DFT results

At the PET-MAD, harmonic, on a structure that the potential relaxed and DFT didn't level, BaHfAg4 (Pmma) shows a wavenumber of the lowest-lying q = 0 optical phonon computed with an ML potential (negative for an unstable mode) of -3 1/cm, a highest Γ-point phonon frequency without LO-TO splitting (machine-learning potential) of 178 1/cm, a lowest cell-doubling zone-boundary phonon frequency (MLIP, imaginary modes shown as negative) of -16 1/cm, a frequency of the most unstable phonon mode with a machine-learned interatomic potential (negative, or 0 if all modes are stable) of -16 1/cm and a phonon ω_max (MLIP) of 178 1/cm. At the PET-MAD, harmonic, on a structure that the potential relaxed and DFT didn't level, YRhOsS5 (C2/m) shows a wavenumber of the lowest-lying q = 0 optical phonon computed with an ML potential (negative for an unstable mode) of 19 1/cm, a highest Γ-point phonon frequency without LO-TO splitting (machine-learning potential) of 483 1/cm, a lowest cell-doubling zone-boundary phonon frequency (MLIP, imaginary modes shown as negative) of 9 1/cm, a frequency of the most unstable phonon mode with a machine-learned interatomic potential (negative, or 0 if all modes are stable) of 0 1/cm, a phonon ω_max (MLIP) of 483 1/cm and an average phonon frequency from a machine-learning interatomic potential of 238 1/cm. At the a learned potential, harmonic, on a structure that the potential relaxed and DFT didn't level, yttrium hypocarbide (R-3m) (element: C) shows a wavenumber of the lowest-lying q = 0 optical phonon computed with an ML potential (negative for an unstable mode) of 137 1/cm, a highest Γ-point phonon frequency without LO-TO splitting (machine-learning potential) of 409 1/cm, a lowest cell-doubling zone-boundary phonon frequency (MLIP, imaginary modes shown as negative) of 34 1/cm, a frequency of the most unstable phonon mode with a machine-learned interatomic potential (negative, or 0 if all modes are stable) of 0 1/cm, a phonon ω_max (MLIP) of 518 1/cm and an average phonon frequency from a machine-learning interatomic potential of 233 1/cm. According to a learned potential, harmonic, on a structure that the potential relaxed and DFT didn't, CdBeAuInTe4 (I-4) has a wavenumber of the lowest-lying q = 0 optical phonon computed with an ML potential (negative for an unstable mode) of 31 1/cm, a highest Γ-point phonon frequency without LO-TO splitting (machine-learning potential) of 442 1/cm, a lowest cell-doubling zone-boundary phonon frequency (MLIP, imaginary modes shown as negative) of 26 1/cm, a frequency of the most unstable phonon mode with a machine-learned interatomic potential (negative, or 0 if all modes are stable) of 0 1/cm, a phonon ω_max (MLIP) of 455 1/cm and an average phonon frequency from a machine-learning interatomic potential of 148 1/cm. At the PET-OMat, harmonic, on a structure that the potential relaxed and DFT didn't level, ErZrSbO5 (Pbcn) shows a wavenumber of the lowest-lying q = 0 optical phonon computed with an ML potential (negative for an unstable mode) of 25 1/cm, a highest Γ-point phonon frequency without LO-TO splitting (machine-learning potential) of 725 1/cm, a lowest cell-doubling zone-boundary phonon frequency (MLIP, imaginary modes shown as negative) of 17 1/cm, a frequency of the most unstable phonon mode with a machine-learned interatomic potential (negative, or 0 if all modes are stable) of 0 1/cm, a phonon ω_max (MLIP) of 732 1/cm and an average phonon frequency from a machine-learning interatomic potential of 317 1/cm. According to a learned potential, harmonic, on a structure that the potential relaxed and DFT didn't, LaCd11Zn (C2/m) (element: La) has a wavenumber of the lowest-lying q = 0 optical phonon computed with an ML potential (negative for an unstable mode) of 33 1/cm, a highest Γ-point phonon frequency without LO-TO splitting (machine-learning potential) of 190 1/cm, a lowest cell-doubling zone-boundary phonon frequency (MLIP, imaginary modes shown as negative) of 32 1/cm, a frequency of the most unstable phonon mode with a machine-learned interatomic potential (negative, or 0 if all modes are stable) of 0 1/cm, a phonon ω_max (MLIP) of 204 1/cm and an average phonon frequency from a machine-learning interatomic potential of 93 1/cm. According to PET-MAD, harmonic, on a structure that the potential relaxed and DFT didn't, RuAu3P3 (P-1) has a wavenumber of the lowest-lying q = 0 optical phonon computed with an ML potential (negative for an unstable mode) of 20 1/cm, a highest Γ-point phonon frequency without LO-TO splitting (machine-learning potential) of 468 1/cm, a lowest cell-doubling zone-boundary phonon frequency (MLIP, imaginary modes shown as negative) of 11 1/cm, a frequency of the most unstable phonon mode with a machine-learned interatomic potential (negative, or 0 if all modes are stable) of 0 1/cm, a phonon ω_max (MLIP) of 468 1/cm and an average phonon frequency from a machine-learning interatomic potential of 193 1/cm.